M'-type LuTaO4, Cl at the O position (Cl_O), 4g (0.25, 0.08, 0.59), in the defect's most favourable growth limit
functional: r²SCAN with HSE06 band edges
remark: further charges may be stable
energy of formation for net charge +1 with the electron chemical potential at the VBM: -1.72 eV
energy of formation for net charge 0 with the electron chemical potential at the VBM: 3.12 eV
energy of formation for net charge -1 with the electron chemical potential at the VBM: 9.53 eV

triclinic Ca2TiSnSi2O10 (P-1), vacancy on the Sn sublattice (V_Sn), Δμ at the growth limit of lowest defect ΔHf
functional: r²SCAN with HSE06 band edges
energy of formation for net charge +4 with the electron chemical potential at the VBM: 1.33 eV
energy of formation for net charge +3 with the electron chemical potential at the VBM: 1.94 eV
energy of formation for net charge +2 with the electron chemical potential at the VBM: 3.18 eV
energy of formation for net charge +1 with the electron chemical potential at the VBM: 4.58 eV
energy of formation for net charge -1 with the electron chemical potential at the VBM: 8.71 eV
energy of formation for net charge -3 with the electron chemical potential at the VBM: 13.87 eV

zinc-blende InP (F-43m), Co on In's site, in the growth that favours it most
functional: r²SCAN+rVV10 with HSE06 band edges
remark: further charges may be stable
energy of formation for net charge +2 with the electron chemical potential at the VBM: 2.17 eV
energy of formation for net charge 0 with the electron chemical potential at the VBM: 2.23 eV
energy of formation for net charge -1 with the electron chemical potential at the VBM: 2.43 eV
energy of formation for net charge -2 with the electron chemical potential at the VBM: 4.19 eV

orthorhombic Cu2CdSnTe2S2 (Fmm2), vacancy on the Cd sublattice (V_Cd), Δμ at the growth limit of lowest defect ΔHf
functional: r²SCAN+rVV10 with HSE06 band edges
energy of formation for net charge 0 with the electron chemical potential at the VBM: 1.31 eV
energy of formation for net charge -1 with the electron chemical potential at the VBM: 1.34 eV
energy of formation for net charge -2 with the electron chemical potential at the VBM: 1.46 eV

tetragonal BaMgAsF (P4/nmm), O at the F position (O_F), Δμ at the growth limit of lowest defect ΔHf
functional: r²SCAN with HSE06 band edges
energy of formation for net charge 0 with the electron chemical potential at the VBM: 2.42 eV
energy of formation for net charge -1 with the electron chemical potential at the VBM: 2.51 eV

alpha-GaN, interstitial Ta (Ta_i), Δμ at the growth limit of lowest defect ΔHf
functional: r²SCAN with HSE06 band edges
energy of formation for net charge +2 with the electron chemical potential at the VBM: 5.64 eV
energy of formation for net charge +1 with the electron chemical potential at the VBM: 8.49 eV
energy of formation for net charge 0 with the electron chemical potential at the VBM: 11.66 eV

monoclinic BaZn2(PO4)2 (P21/c), Dy at the Ba position (Dy_Ba), Δμ at the growth limit of lowest defect ΔHf
functional: r²SCAN with HSE06 band edges
energy of formation for net charge +1 with the electron chemical potential at the VBM: -1.92 eV
energy of formation for net charge -1 with the electron chemical potential at the VBM: 8.93 eV

orthorhombic TiGeO4 (Cmmm), Cl at the O position (Cl_O), Wyckoff position 4h (0.2, 0, 0.5), at the chemical potential limit most favourable to the defect
functional: r²SCAN with HSE06 band edges
remark: further charges may be stable
energy of formation for net charge 0 with the electron chemical potential at the VBM: 3.17 eV